DFT results

- Y₂TiAlN [P4/mmm, #123]: r²SCAN field gradient Vzz (Y) -9.50 ×10²¹ V/m², field gradient's asymmetry (Y) 0.39, field gradient Vzz (Ti) -11.9 ×10²¹ V/m², field gradient's asymmetry (Ti) 0.00, quadrupole coupling size (Ti) 71.0 MHz, highest NQR line (Ti) 15.2 MHz
- Fe7Se8 [P3121]: r²SCAN magnetisation 0.17 T; vs measured: Fe7Se8 (NiAs type): saturation magnetisation 0.088 T
- Ta3Si2 [P4/mbm]: r²SCAN width of hyperbolic range 0.00 eV, mean interband ε2 from 800 to 2500 nm 38
- Cs₃Te₂S [P6̄2m, #189]: r2SCAN+rVV10 shifted to the HSE06 gap theoretical onset above band gap 1.85 eV, onset of direct absorption at 10 per μm 3.40 eV, direct absorption at 589 nm 0.30 per μm, efficiency of an ideal solar cell 0.5 μm thick by direct absorption 5.3 %
- PdAu [Pmma, #51]: r²SCAN plasma frequency 5.49 eV, rms Fermi velocity 5.68 ×10⁵ m/s, resistivity times mean free path 11.8 ×10⁻¹⁶ Ω m², lowest plasma frequency 4.96 eV, highest plasma frequency 6.27 eV, resistivity times mean free path along best axis 8.15 ×10⁻¹⁶ Ω m²
- RbCeTeS [R3m]: r2SCAN+rVV10 formation energy -1.87 eV per atom
- ordered CsMg₀.₅Cd₀.₅As [P4̄m2, #115]: mBJ hole mass (harmonic mean over directions) 0.678 m_e
- FeInF₆ [P3̄1c, #163], 300 K: r2SCAN+U cubic forces at classical thermal displacements percent of harmonic 20, four phonon percent of heat carrying phonons scattering 12, tunnelling percent of conductivity 10
- Cu₂AuAl [I4/mmm, #139]: r²SCAN interband ε2 (3 eV) 11, interband ε2 (5 eV) 7.5
- digallium monosulfide (Ga₂S) [P3̄m1, #164]: HSE06+D3 theoretical band gap 0.00 eV
- Pd5AgSn3 [P63/mcm]: r²SCAN volume 17.1 Å³ per atom
- Ba₃Sr₂InAl₅ [P6̄m2, #187]: r²SCAN electrons per atom (filled shells, Ba 5p) 5.9, band centre from the Fermi level (filled shells, Ba 5p) -13.75 eV, electrons per atom (filled shells, In 5s) 1.7, band centre from the Fermi level (filled shells, In 5s) -4.79 eV, electrons per atom (filled shells, In 5p) 3.2, band centre from the Fermi level (filled shells, In 5p) -0.68 eV
- Sr₃B₂N₄ [P2₁2₁2₁, #19]: r2SCAN shifted to the HSE06 gap refractive index at 589 nm (along a) 2.00, refractive index at 589 nm (along b) 2.18, refractive index at 589 nm (along c) 1.95
- anatase (titanium(IV) oxide), holes: HSE06 + SOC highest power factor over relaxation time (300 K) 21 ×10¹⁰ W/(m K² s), highest power factor over relaxation time (600 K) 57 ×10¹⁰ W/(m K² s), highest power factor over relaxation time (900 K) 84 ×10¹⁰ W/(m K² s)
- RuP₃ [P1̄, #2], Se incorporated on the P sublattice, crystallographic site 2i, (x, y, z) = (0.18, 0.05, 0.94): r2SCAN with HSE06 band edges (remark: further charges may be stable) transition level above valence band (+1/0) 1.91 eV, transition level below conduction band (+1/0) 0.02 eV
- PdSnF₆ [R3̄, #148]: mBEEF volume 15.6 Å³ per atom